DFT results

* SnPd (space group Pm-3m): TPSS volume of the conventional unit cell (Z = 1) 36.92 Å³, volume per atom 18.46 Å³
* Cu2YbLiP2 (space group P-3m1): SevenNet-0 (machine-learned potential) unit cell volume 90.88 Å³, number of atoms in the cell 6, volume per atom 15.15 Å³